Computed values

MnCo6 (Cmcm); PBEsol (remark: doubtful); cell volume 296.3 Å³; number of formula units Z 4
Ba-Mn-Al-In compound Ba₂Mn₂AlIn₅ (I4/mmm, tetragonal); r²SCAN (remark: not the ground state); cell volume V 538.5 Å³; number of formula units Z 2
gallium(III) phosphide; HSE06; unit cell volume (Z = 4) 163.4 Å³; volume per atom 20.43 Å³
SrLa₂Si₂S₂ (R3̄m, rhombohedral); r²SCAN; unit cell volume (hexagonal axes, 21 atoms) 515.1 Å³
SnSSe (P3m1); PET-OMat-S+D3(BJ) (machine-learned potential); volume of the unit cell 144.5 Å³; number of atoms in the cell 6
β-cristobalite silicon dioxide (I4̄2d, tetragonal); PBEsol; cell volume (12 atoms) 184.0 Å³; volume per atom 15.33 Å³
monoclinic perovskite bismuth scandate; r²SCAN; cell volume (Z = 8) 550.0 Å³
Na3SbO4 (I-43m); r²SCAN; cell volume V (Z = 2) 212.5 Å³
MnAl2O4 spinel (Fd-3m); r²SCAN+U; cell volume V (Z = 8) 553.3 Å³
calcium tantalum sulfide (CaTa₂S₄) (Pnnm, orthorhombic); r²SCAN; unit-cell volume (14 atoms) 274.5 Å³; volume per atom 19.61 Å³
Y-Cu compound Y₃Cu (Immm, orthorhombic); r²SCAN; unit-cell volume (Z = 2) 216.2 Å³
Sr₂MgPBi (P4/mmm, tetragonal); PBEsol; unit cell volume 159.5 Å³; number of formula units Z 1
ordered Ge₀.₅Si₀.₅O₂ (Cmmm, orthorhombic); AM05; conventional cell volume (12 atoms) 105.1 Å³
BaCuSi₂BS₇ (P3₁, trigonal); r²SCAN; unit-cell volume 719.6 Å³; number of atoms in the cell 36; volume per atom 19.99 Å³
nickel indium antimonide (Ni₂InSb) (Pmn2₁, orthorhombic); PBEsol; unit cell volume (8 atoms) 128.4 Å³; volume per atom 16.05 Å³
Ir-Cd compound Ir₄Cd (R3̄m, rhombohedral); PET-OMat-S (machine-learned potential); cell volume (hexagonal axes) 230.9 Å³; number of formula units Z 3